Computed values

BEEF-vdW gives hausmannite (Mn3O4) an elastic tensor component C33 of 120 GPa, an elastic tensor component C44 of 43.6 GPa and an elastic tensor component C66 of 24.8 GPa.
r2SCAN+rVV10 predicts that CePO4 (P21/c) has an elastic tensor component C33 of 202 GPa, an elastic tensor component C44 of 52.8 GPa and an elastic tensor component C66 of 47.4 GPa.